First-principles data

Formula; Symmetry; Theory; Volume of the unit cell [Å³]; Number of atoms in the cell; Volume per atom [Å³]
NaMn2Cl6; C2/m; DFT (r2SCAN); 425.5; 18; 23.64